Calculated properties

VNi2Ru [No. 123] by r²SCAN => EFG V_zz (V) 1.00 ×10²¹ V/m², V-site field-gradient asymmetry parameter 0.00, V NQCC (absolute value) 1.26 MHz, highest-frequency V NQR line 0.271 MHz, EFG V_zz (Ni) 2.80 ×10²¹ V/m², Ni-site field-gradient asymmetry parameter 0.60
cotunnite-type BaF2 by r²SCAN => static dielectric constant κ 11 [expt.: BaF2 (Fm-3m): static permittivity 7.35 (single crystal, 300 K, at 7.9 GHz)]